Computed values

r2SCAN+D3(BJ) predicts that WMgO₄ [C2/c] (remark: doubtful) has a harmonic mean of the directional hole effective masses of 1.523 m_e. DFT-LDA gives Cs₂TeCl₄Br₂ [I4/mmm] a harmonic mean of the directional hole effective masses of 1.569 m_e. r2SCAN+rVV10 gives PbCs₂F₆ [P-3m1] (remark: doubtful) a harmonic mean of the directional hole effective masses of 6.969 m_e. HSE06 hybrid DFT predicts that NaCsGeF₆ [P312] (remark: doubtful) has a harmonic mean of the directional hole effective masses of 3.666 m_e.